Simulation summary

non-crystalline Te-Se-Si (30 at.% Se and 21 at.% Si, balance Te) / r2SCAN+rVV10 (remark: a learned potential made the glass; this method failed its lab check; its conductivities tend to be low) / Allen-Feldman thermal conductivity at 100 K 0.107 W/mK / Allen-Feldman thermal conductivity at 150 K 0.112 W/mK / Allen-Feldman thermal conductivity at 200 K 0.115 W/mK / Allen-Feldman thermal conductivity at 250 K 0.116 W/mK / Allen-Feldman thermal conductivity at 400 K 0.118 W/mK / Allen-Feldman thermal conductivity at 500 K 0.118 W/mK
cubic perovskite TlMnCl3 / r2SCAN+D4 / formation energy -1.54 eV atom⁻¹
La4CoN (No. 12) / r2SCAN+rVV10 / d ln M/d ln V -1.22 / hydrostatic bulk modulus 33.7 GPa
Y0.5Bi0.5AlO3/BiAlO3 interface (substrate: BiAlO3(001)) / a dielectric-dependent hybrid + SOC (remark: this method failed a lab check: barrier for electrons) / CBO (second layer relative to the first layer) -1.178 eV
ZrPt2Al4 (Pnma) / r2SCAN / ⟨q_Bader⟩(Zr) 1.43 e / ⟨q_Bader⟩(Pt) -4.02 e / ⟨q_Bader⟩(Al) 1.65 e
Li2AlIrO4 (No. 10), (100) biaxial strain, ε_∥ = +2%, ε_⊥ = 0 / DSH / computed direct gap E_g,dir 5.117 eV
diamond(111) covered by ZrC / r2SCAN / interfacial energy per unit area (γ_int) 3.36 J/m2
AlNbVO6 (No. 102) / r2SCAN+U (remark: has imaginary modes) / largest imaginary phonon frequency -136 cm-1 / max. phonon frequency 849 cm-1